{"compound": "monoclinic CoI3", "space_group": "C2/m", "system": "neutral missing iodine atom (site 1 of 2), 32-atom cell", "method": "DD-r2SCANH", "net spin moment of the cell [μB]": 3}
{"compound": "cubic Rb2VMnF6", "space_group": "Fm-3m", "system": "titanium replacing vanadium, 1 in 4", "method": "DFT-HSE06", "net spin moment of the cell [μB]": 9, "largest spin moment on one atom [μB]": 4.248}
{"compound": "tetragonal Zr3GeO8", "space_group": "I-42m", "system": "beryllium replacing germanium, 1 in 4", "method": "r2SCAN+D3(BJ)", "net spin moment of the cell [μB]": 2, "largest spin moment on one atom [μB]": 0.429}
{"compound": "cubic KYRuH6", "space_group": "F-43m", "system": "barium replacing potassium, 1 in 8", "method": "optB86b-vdW", "remark": "doubtful: the moment doesn't fit the electron count, so bands are partly filled on this k-mesh", "net spin moment of the cell [μB]": 0.777, "largest spin moment on one atom [μB]": 0.046}
{"compound": "hexagonal BeY3CrS7", "space_group": "P6_3", "system": "neutral sulfur self-interstitial, 24-atom cell", "method": "DFT-r2SCAN", "remark": "not the ground state", "net spin moment of the cell [μB]": 6, "largest spin moment on one atom [μB]": 2.815}
{"compound": "orthorhombic PbN3Br", "space_group": "Pnma", "system": "carbon replacing nitrogen (site 3 of 3), 1 in 24", "method": "DFT-PBEsol", "net spin moment of the cell [μB]": 1, "largest spin moment on one atom [μB]": 0.209}
{"compound": "LiMnBO3", "space_group": "P-6", "system": "neutral F interstitial, 36-atom cell", "method": "TASK", "remark": "not the ground state", "net spin moment of the cell [μB]": 29.01, "largest spin moment on one atom [μB]": 4.644}
{"compound": "In3Al2N5", "space_group": "Imm2", "system": "neutral Al vacancy, 30-atom cell", "method": "r2SCAN+rVV10", "net spin moment of the cell [μB]": 3, "largest spin moment on one atom [μB]": 0.675}
{"compound": "eulytine (bismuth orthosilicate)", "system": "chromium replacing silicon, 1 in 6", "method": "revTPSS", "net spin moment of the cell [μB]": 2, "largest spin moment on one atom [μB]": 1.718}
{"compound": "monoclinic Ba2VPO7", "space_group": "Cm", "system": "neutral interstitial hydrogen, 33-atom cell", "method": "r2SCAN+rVV10", "net spin moment of the cell [μB]": 1, "largest spin moment on one atom [μB]": 0.722}
{"compound": "FeCoNiB3", "space_group": "Cm", "system": "neutral B vacancy (site 4 of 6), 36-atom cell", "method": "DFT-PBEsol", "remark": "doubtful", "net spin moment of the cell [μB]": 3.442}
{"compound": "tetragonal Ba2SrNBi", "space_group": "P4/mmm", "system": "neutral missing strontium atom, 30-atom cell", "method": "DFT-PBEsol", "remark": "doubtful", "net spin moment of the cell [μB]": 0.500, "largest spin moment on one atom [μB]": 0.193}
{"compound": "tetragonal magnesium boron nitride", "space_group": "P4/mmm", "system": "rhenium replacing magnesium (4-fold site), 1 in 24", "method": "DFT-PBEsol", "remark": "doubtful: the moment doesn't fit the electron count, so bands are partly filled on this k-mesh", "net spin moment of the cell [μB]": 1.325, "largest spin moment on one atom [μB]": 0.608}